* Ta2Nb6W (P-1): DFT (r2SCAN) absorption of a small sphere in water (400 to 700 nm) 13 μm²/μm³, absorption of a small sphere in water (700 to 1350 nm) 4.9 μm²/μm³